Crystal & Space group & Case & Method & Result & lab value \\
\hline
tetragonal copper indium ditelluride & #122 & sheared by +1.8% between the [110] and [001] axes & r2SCAN & lowest zone-center optical phonon frequency (negative if imaginary) 51.28 cm^-1 & - \\
LaGaSe2 & P21 & at 4 GPa & HSE06 & lowest zone-center optical phonon frequency (negative if imaginary) 38.53 cm^-1 & - \\
tetragonal LiAgB2Se4 & #82 & cell parameters taken from LiAgB2S4 & MACE-MPA-0 (machine-learned potential) & lowest zone-center optical phonon frequency (negative if imaginary) 51.29 cm^-1 & - \\
stannite CZGeSe & - & under uniaxial strain of -1.2% in the [100] direction & PET-MAD-S 1.6 (machine-learned potential) & lowest zone-center optical phonon frequency (negative if imaginary) 62.38 cm^-1 & - \\
triclinic LuZn2SbSO5 & #1 & - & r2SCAN & lowest zone-center optical phonon frequency (negative if imaginary) 91.03 cm^-1; relative permittivity εr (electronic contribution, averaged over directions) 4.743; n_avg (long-wavelength limit, mean over directions) 2.178 & - \\
tetragonal Y3Li2Ag & #123 & - & PET-MAD-S 1.6 (machine-learned potential) & lowest zone-center optical phonon frequency (negative if imaginary) 66.52 cm^-1 & - \\
tetragonal SrHg2In2 & #139 & cell parameters taken from SrHg2Al2 & HSE12s & lowest zone-center optical phonon frequency (negative if imaginary) 48.13 cm^-1 & - \\
tetragonal aluminum orthoniobate & #109 & - & HSE06 & lowest zone-center optical phonon frequency (negative if imaginary) 81.03 cm^-1 & - \\
orthorhombic V5Cu & #65 & - & HSE06 & lowest zone-center optical phonon frequency (negative if imaginary) 134.9 cm^-1 & - \\
Cu2ScAlSe4 & I-42m & +1.5% biaxial strain in the (001) plane & PBEsol & lowest zone-center optical phonon frequency (negative if imaginary) 47.09 cm^-1 & - \\
Ba2AlTaO6 & Fm-3m & - & PBEsol & lowest zone-center optical phonon frequency (negative if imaginary) 135.2 cm^-1; relative permittivity εr (electronic contribution, averaged over directions) 4.715; orientation-averaged phonon thermal conductivity at 300 K 9.028 W/mK; orientation-averaged phonon thermal conductivity at 300 K for isotopically pure material 9.064 W/mK; n_avg (long-wavelength limit, mean over directions) 2.171; birefringence Δn (ne − no) 0.000 & - \\
trigonal zinc monosulfide & #156 & - & r2SCAN & lowest zone-center optical phonon frequency (negative if imaginary) 33.87 cm^-1; relative permittivity εr (electronic contribution, averaged over directions) 5.408; n_avg (long-wavelength limit, mean over directions) 2.326; birefringence Δn (ne − no) 0.011 & ZnS (cubic, F-43m): refractive index = 2.35 (at 633 nm, bulk, mean index); ZnS (phase not stated): electronic permittivity = 5.14 (298 K); ZnS (wurtzite, P63mc): size of the birefringence = 0.02 \\
trigonal CaOsRuO6 & #149 & cell parameters taken from SrOsRuO6 & MACE-MPA-0 (machine-learned potential) & lowest zone-center optical phonon frequency (negative if imaginary) 67.75 cm^-1 & - \\
trigonal ZrNiZnAl & #164 & - & PBEsol & lowest zone-center optical phonon frequency (negative if imaginary) 115.7 cm^-1; basal-plane resistivity due to electron-phonon scattering at 300 K 55.42 uOhm cm; c-axis ρe-ph at 300 K 58.27 uOhm cm; e-ph coupling constant 0.381; conduction-electron mean free path at 300 K 5.471 nm & - \\
monoclinic Ba2HfZrP4 & #10 & - & MACE-MPA-0 (machine-learned potential) & lowest zone-center optical phonon frequency (negative if imaginary) 66.88 cm^-1 & - \\
rhombohedral Ba2CuO2F & #166 & - & r2SCAN & lowest zone-center optical phonon frequency (negative if imaginary) 49.00 cm^-1; relative permittivity εr (electronic contribution, averaged over directions) 3.493; n_avg (long-wavelength limit, mean over directions) 1.869; birefringence Δn (ne − no) -0.136 & - \\
Ta2GaC MAX phase & - & under uniaxial strain of +1.2% in the [1-100] direction & MACE-MPA-0 (machine-learned potential) & lowest zone-center optical phonon frequency (negative if imaginary) 59.86 cm^-1 & - \\
tetragonal AgZn2InO4 & #121 & under uniaxial strain of -1% in the [110] direction & PET-MAD-S 1.6 (machine-learned potential) & lowest zone-center optical phonon frequency (negative if imaginary) 49.73 cm^-1 & - \\
Mg3V2O8 & Cmce & - & r2SCAN & lowest zone-center optical phonon frequency (negative if imaginary) 143.8 cm^-1; relative permittivity εr (electronic contribution, averaged over directions) 3.559; n_avg (long-wavelength limit, mean over directions) 1.886 & - \\
cubic Cu3SbS4 & #215 & under uniaxial strain of -2.4% in the [111] direction & PET-OMat-S (machine-learned potential) & lowest zone-center optical phonon frequency (negative if imaginary) 65.97 cm^-1 & - \\
monoclinic Sr5MgS6 & #12 & cell parameters taken from Ca5MgS6 & r2SCAN & lowest zone-center optical phonon frequency (negative if imaginary) 114.9 cm^-1; relative permittivity εr (electronic contribution, averaged over directions) 4.769; n_avg (long-wavelength limit, mean over directions) 2.184 & - \\
orthorhombic Ti2Mo2C3N & #65 & - & PET-MAD-S 1.6 (machine-learned potential) & lowest zone-center optical phonon frequency (negative if imaginary) 105.4 cm^-1 & - \\
monoclinic TiAg2In & #10 & - & PET-OMat-S (machine-learned potential) & lowest zone-center optical phonon frequency (negative if imaginary) -32.92 cm^-1 & - \\
monoclinic GeSe2O6 & #14 & biaxially strained by +1% in the (100) plane, cell otherwise fixed & r2SCAN & lowest zone-center optical phonon frequency (negative if imaginary) 76.73 cm^-1; relative permittivity εr (electronic contribution, averaged over directions) 3.292; n_avg (long-wavelength limit, mean over directions) 1.814 & - \\